* Fr2Rb5O2Br3 (#139): r2SCAN+rVV10 E(VB) − E(VB−1) 0.00 eV
* Zn7P10 (#43): r2SCAN meta-GGA E(VB) − E(VB−1) 0.04 eV
* KNaMg2Cl6 (#15): r2SCAN+rVV10 E(VB) − E(VB−1) 0.09 eV
* Rb2BaZn2O4 (#12): r2SCAN meta-GGA E(VB) − E(VB−1) 0.06 eV
* NaTl2GaF6 (#225): r2SCAN meta-GGA E(VB) − E(VB−1) 0.00 eV
* BaYCuTe3 (#11): r2SCAN+rVV10 E(VB) − E(VB−1) 0.09 eV
* C14H9Cl2NO5 (#2): r2SCAN+rVV10 E(VB) − E(VB−1) 0.00 eV
* SrGeSeO6 (#149): r2SCAN meta-GGA E(VB) − E(VB−1) 0.03 eV